- TlPbBr2Cl (No. 63): r2SCAN+rVV10 splitting of the top two valence bands 0.03 eV
- C15H22O2 (P21): r2SCAN+rVV10 splitting of the top two valence bands 0.00 eV